First-principles data

We ran r2SCAN+rVV10 on GaIrS3 (P21/m) (at 600 K) and found that its lattice component of thermal conductivity (κl) is 7.3 W/(m·K), its kL (no isotope scattering) is 7.3 W/(m·K), its lattice contribution to the thermal conductivity with 100 nm grains is 4.5 W/(m·K), its lattice contribution to the thermal diffusivity is 3.6 mm²/s, its volumetric heat capacity at constant volume is 2.00 MJ/(m³ K) and its heat-capacity-weighted relative anharmonic linewidth (% of phonon frequency) is 2.4.